orthorhombic CaAu3 (No. 59) was studied in r2SCAN meta-GGA, where its wavelength (dip in reflectance) equals 700 nm and its reflectance (dip in reflectance) equals 66 %.

Within r2SCAN+U, NaFeAmWO6 (P21) is found to have a formation energy of -2.42 eV per atom.

Within r2SCAN meta-GGA, Cu2CoGa (P4/mmm) (remark: metallic, and in good metals electrons carry most of the heat) is found to have a bulk over shear modulus of 2.57, a longitudinal sound speed of 5.21 km/s, a transverse sound speed of 2.63 km/s, a mean sound speed of 2.95 km/s, a Debye temperature of 384 K and a minimum lattice thermal conductivity of 1.1 W/(m K).

Within r2SCAN meta-GGA, Zn(IO3)2 (P21) is found to have an electron Frohlich coupling of 2.56, an electron polaron binding of 141 meV, a hole Frohlich coupling of 4.55, a hole polaron binding of 261 meV and a mean longitudinal polar phonon of 53 meV.

Within HSE06 hybrid DFT, RbLiUSe3 (P21/m) is found to have a theoretical least direct gap of 2.32 eV.

Within r2SCAN meta-GGA, tetragonal TaRhAuZn (No. 99) is found to have a plasma frequency of 5.33 eV, a rms Fermi velocity of 6.51 ×10⁵ m/s, a resistivity times mean free path of 11.8 ×10⁻¹⁶ Ω m², a lowest plasma frequency of 4.67 eV, a highest plasma frequency of 5.63 eV and a resistivity times mean free path along best axis of 9.89 ×10⁻¹⁶ Ω m².

Within MACE-MPA-0 (machine-learned potential), Zn4SSe3 (Pmm2) is found to have a volume of 22.8 Å³ per atom.

monoclinic Ba3LaO4 (No. 12) was studied in SevenNet-0 (machine-learned potential), where its lowest optical phonon at the zone centre (negative if imaginary) equals 54.77 cm⁻¹.

Within r2SCAN meta-GGA, monoclinic Y2RhSb (No. 11) is found to have a states at Fermi level with spin-orbit coupling of 0.20 per eV per atom.

Within r2SCAN with spin–orbit coupling, p-type carriers in defect chalcopyrite cadmium gallium telluride is found to have a Seebeck coefficient at 600 K (doping 1e+18 per cm³) of 562 μV/K, a Seebeck coefficient at 600 K (doping 1e+19 per cm³) of 369 μV/K, a Seebeck coefficient at 600 K (doping 1e+20 per cm³) of 201 μV/K and a Seebeck coefficient at 600 K (doping 1e+21 per cm³) of 76 μV/K.

monoclinic TlCuPaSe4 (No. 11) was studied in r2SCAN+rVV10, where its states at Fermi level with spin-orbit coupling equals 0.13 per eV per atom.

Within r2SCAN meta-GGA, rhombohedral MgZr2 (No. 166) is found to have a mean Bader basin volume (Mg) of 12.0 Å³ and a mean Bader basin volume (Zr) of 29.3 Å³.

Within r2SCAN+U, a V_Mn[0] center in orthorhombic Sr4MnTiO8 (No. 65) (Mn-rich regime) is found to have a formation energy of 10.15 eV.

Within OFR2, hexagonal Ti2AgPdGa2 (No. 187) (P = 12 GPa) is found to have a theoretical band gap of 0.00 eV.

half-Heusler HfCoBi (F-43m) was studied in r2SCAN meta-GGA, where its energy above hull equals 0.0 meV/atom, its cohesive energy equals 4.78 eV/atom, its density equals 12.74 g/cm³ and its formation energy with spin-orbit coupling equals -0.275 eV/atom.

Within HISS, orthorhombic Sr4Ag3Ga (No. 25) is found to have a volume of 32.7 Å³ per atom.

Within r2SCAN shifted to the HSE06 gap, orthorhombic ScNbIr2Bi2 (No. 31) is found to have a refractive index at 589 nm (along a) of 5.38, a refractive index at 589 nm (along b) of 5.57 and a refractive index at 589 nm (along c) of 5.60.

Within WC, trigonal BAl2P2As (No. 156) (remark: doubtful) is found to have a mean electron effective mass of 0.18 electron masses.

monoclinic KGdBeF6 (No. 11) was studied in HSE06 hybrid DFT, where its theoretical band gap equals 9.59 eV.

triclinic PdTi2S6 (No. 2) was studied in r2SCAN+rVV10, where its elastic constant (C24) equals -5.9 GPa, its elastic constant (C25) equals 1.7 GPa, its elastic constant (C26) equals 0.4 GPa, its elastic constant (C34) equals -20.8 GPa, its elastic constant (C35) equals -5.6 GPa and its elastic constant (C36) equals 4.1 GPa.

Within HSE06 hybrid DFT, a Ga_Al[0] center (site 1 of 3) in monoclinic In2Ga2Al3N7 (No. 8) (28 atoms per supercell, pure elements as reference) is found to have a formation energy of 1.94 eV.

tetragonal CuGaSnSe4 (No. 82) was studied in r2SCAN meta-GGA, where its volume equals 25.1 Å³ per atom.

Within r2SCAN+rVV10, 1L-BN/1L-In2Se3-down is found to have a binding energy of 13.8 meV/Å², a spacing of 3.55 Å and an interface dipole of -0.109 eV.

ScZrC (P21/c) was studied in r2SCAN meta-GGA, where its mean Bader charge (Sc) equals 1.48 e, its mean Bader charge (Zr) equals 0.82 e and its mean Bader charge (C) equals -2.31 e.

Within HSE03, SrH2PbO2BrCl (Cm) is found to have a theoretical band gap of 4.25 eV.

an InP/In0.75Al0.25As0.5625P0.4375 heterostructure on a (110) InP substrate was studied in HSE06 with spin–orbit coupling, where its electron barrier from the first layer into the second equals 0.080 eV, its hole barrier from the first layer into the second equals -0.161 eV, its theoretical first layer's gap equals 1.384 eV and its theoretical second layer's gap equals 1.303 eV.

Within r2SCAN with HSE06 band edges, an O_i center in monoclinic barium disilicate (BaSi2O5) (No. 15) (at the chemical potential limit most favorable to the defect) is found to have a formation energy with Fermi level at valence band top (charge +1) of 1.12 eV, a formation energy with Fermi level at valence band top (charge 0) of 2.51 eV, a formation energy with Fermi level at valence band top (charge -1) of 5.50 eV and a formation energy with Fermi level at valence band top (charge -2) of 8.77 eV.

trigonal Sr6N3H2I (No. 164) was studied in r2SCAN meta-GGA, where its energy above hull equals 11 meV/atom, its cohesive energy equals 3.52 eV/atom, its density equals 4.35 g/cm³ and its formation energy with spin-orbit coupling equals -0.931 eV/atom.

Within r2SCAN+rVV10, rhombohedral Y7MnCl12 (No. 148) is found to have a volume of 27.5 Å³ per atom.

orthorhombic YAgTeSe (No. 35) was studied in r2SCAN meta-GGA, where its mean electron effective mass equals 0.41 electron masses.

trigonal Ba3Pd4Bi2As2 (No. 164) was studied in r2SCAN+rVV10, where its reflectance (450 nm) equals 44 %, its reflectance (550 nm) equals 43 %, its reflectance (633 nm) equals 40 % and its reflectance (650 nm) equals 41 %.

sigma-Nb2Al was studied in r2SCAN meta-GGA, where its net magnetic moment equals 0.00 μB per atom.